First-principles data

AlBAsSb in Pmm2, No. 25, uniaxial strain ∥ [001]: +4.5% / BEEF-vdW / density of electronic states g(E) within roughly 0.2 eV on either side of the Fermi level: 0.098 states/eV per atom / elastic strain energy: 15.61 meV atom⁻¹ / stress along the uniaxial loading direction (positive for tension): 5.215 GPa